Simulation summary

1. YScLu$_4$Ta$_2$O$_{14}$ [C2/m, monoclinic]: DFT (r2SCAN) formation energy -3.65 eV per atom
2. Cs$_2$LiPO$_4$ [Cmc2$_1$, orthorhombic]: DFT (r2SCAN) mean phonon frequency (Cs) 69 cm-1, mean phonon frequency (Li) 416 cm-1, mean phonon frequency (P) 623 cm-1, mean phonon frequency (O) 459 cm-1
3. BPSe$_4$ [P222, orthorhombic]: r²SCAN+rVV10 electron mass (along b) 0.83 m_e, electron mass (along a) 1.2 m_e, electron mass (along c) 6.8 m_e
4. cubic TiN (100) on top of orthorhombic Ag$_2$SO$_4$ (001): r²SCAN+rVV10 with HSE06 band edges (remark: this method failed a lab check: a barrier's change between two metals on one substrate) electron barrier 0.868 eV, hole barrier 2.29 eV
5. Na$_2$LiPSe$_4$ [I-4, tetragonal]: DFT (PBEsol) lowest optical phonon at the zone centre (negative if imaginary) 34.85 cm⁻¹, mean electronic relative permittivity 5.370, long-wavelength refractive index (mean over directions) 2.317
6. BaBiBO$_4$ [P2$_1$/m, monoclinic], at T = 600 K: DFT (r2SCAN) lattice thermal conductivity 1.3 W/(m K), isotopically pure lattice thermal conductivity 1.3 W/(m K), lattice thermal conductivity in 100 nm grains 1.2 W/(m K), lattice thermal diffusivity 0.53 mm²/s, isochoric heat capacity 2.50 MJ/(m³ K), heat capacity weighted anharmonic linewidth percent of frequency 5.9
7. NiGeIrO$_6$ [P-31c, trigonal]: r²SCAN+U hole mass (in the ab plane) 2.3 m_e, hole mass (along c) 2.8 m_e
8. AgInSeS [Cc, monoclinic]: r²SCAN+rVV10 shear modulus 13.0 GPa, Young's modulus 36.1 GPa, Poisson ratio 0.38, density 5.38 g/cm³, hydrostatic bulk modulus 51.6 GPa, universal anisotropy index 1.3